Computed values

[r2SCAN meta-GGA] HgMnSe4C4N4 (No. 82): electron effective mass m* = 1.70 m_0
[r2SCAN meta-GGA] Pd5Ru4 (No. 139): C33 = 361.5 GPa, C44 = 133.2 GPa, Hill-averaged Poisson ratio = 0.303, polycrystalline P-wave velocity = 5.585 km/s, polycrystalline transverse sound velocity = 2.970 km/s, elastic Debye temperature θ_D = 407.0 K